First-principles data

Calculations on β-K2CO3 with r2SCAN yield a volume of the conventional unit cell of 371.9 Å³, a number of atoms in the cell of 24 and a volume per atom of 15.50 Å³.

With MACE-MPA-0 (machine-learned potential), we obtain for Ti2N2O in Cmc21 a volume of the conventional unit cell (20 atoms) of 337.1 Å³.